Calculated properties

Within HSE06 with spin–orbit coupling, n-type conduction in SrNbO2N in Ima2, orthorhombic is found to have a (S²σ/τ)_max at T = 300 K of 9.2 ×10¹⁰ W/(m K² s), a (S²σ/τ)_max at T = 600 K of 24 ×10¹⁰ W/(m K² s) and a (S²σ/τ)_max at T = 900 K of 41 ×10¹⁰ W/(m K² s).
MgZrCo2 in Fm-3m, cubic was studied in HSEsol, where its calculated VBM–CBM gap equals 0.00 eV.